Computed values

crystal; symmetry; case; theory; remark; result
Sr5Ge2N6; C2/c; at 300 K; r2SCAN; -; "κ_lat 1.1 W/(m K); κL (isotopically pure) 1.1 W/(m K); phonon thermal conductivity for a grain size of 100 nm 1.1 W/(m K); thermal diffusivity α (lattice only) 0.57 mm²/s; heat capacity at constant volume (Cv) 1.96 MJ/(m³ K); heat-capacity-weighted mean anharmonic linewidth relative to frequency (%) 3.9"
V2CrAl; P4/mmm; -; r2SCAN; -; "L* value 80; a* value 1; yellowness (b*) 3; metric chroma C*ab 3"
Mo2YN5; P4212; -; r2SCAN; -; net magnetization 0.00 μB per atom
Na6Si2O7; P2/c; -; r2SCAN; -; average volume per atom 12.9 Å³ per atom
C14H28CoN2O12; P-1; (101)-oriented surface, H2N (out of H5NO2) termination above 2 C (out of C2O), 2 C (out of C2H), 2 H (out of 3 H) and C, from the bulk band edges; HSE06; -; surface electron affinity χ 3.15 eV
YNaCs2Br6; P21/c; -; r2SCAN+rVV10; -; "average Bader charge of Cs 0.87 e; average Bader charge of Na 0.87 e; average Bader charge of Y 2.09 e; average Bader charge of Br -0.78 e"
Cmcm TaB(001) on Fm-3m GeTe(100); -; -; r2SCAN+rVV10 with HSE06 band edges; this method failed a lab check: a barrier's change between two metals on one substrate; "barrier height ΦBn 0.396 eV; barrier height ΦBp -0.115 eV"
1T-PtS2; P-3m1; -; M06-SX; -; calculated lowest direct bandgap 1.853 eV
NbCa3O6; P21/c; -; r2SCAN; -; "magnetization 0.088 T; electron spin polarisation at εF -100 %"
Al3Ga4As3Sb4; R3m; -; r2SCAN; -; heat of formation -0.32 eV atom⁻¹
AuAsTe2; P2; -; r2SCAN+rVV10; -; "C44 8.2 GPa; C55 2.4 GPa; C66 13.7 GPa; C15 2.3 GPa; C25 -0.9 GPa; C35 4.7 GPa"
InZn4Zr5; P4/mmm; -; r2SCAN; -; "interband contribution to ε2 at 0.5 eV 48; interband contribution to ε2 at 0.75 eV 37; interband contribution to ε2 at 1 eV 34; interband contribution to ε2 at 1.25 eV 26; interband contribution to ε2 at 1.5 eV 26; interband contribution to ε2 at 2 eV 25"
Ga2Mn2Cr3; R-3m; -; r2SCAN; -; "Cr 3d partial density of states at the Fermi level per eV per Cr atom 0.48; Mn 3d partial density of states at the Fermi level per eV per Mn atom 0.36; Ga 4s partial density of states at the Fermi level per eV per Ga atom 0.070; Ga 4p partial density of states at the Fermi level per eV per Ga atom 0.23"
Mg5Se2Te3; I-4m2; -1.6% uniaxial strain along [001]; r2SCAN; without LO-TO splitting; highest Γ-point phonon frequency 300 cm⁻¹
MoCuO4; I41md; -; r2SCAN+U; -; energy gain of the most stable altermagnetic configuration over the lowest non-altermagnetic one -5.0 meV per magnetic atom
Ta5C3P2; R-3m; -; optB88-vdW; doubtful: it includes the strain energy of another functional's geometry; heat of formation -0.74 eV atom⁻¹